Compound  Symmetry  Theory  Energy above hull [meV/atom]  Cohesive energy [eV/atom]  States at Fermi level [per eV per atom]  Unenhanced Sommerfeld coefficient [mJ/(mol K²)]  Density [g/cm³]  Formation energy with spin-orbit coupling [eV/atom]
SrIr₃Cu₂  P6/mmm  r²SCAN  64  5.28  0.67  9.48  13.07  -0.143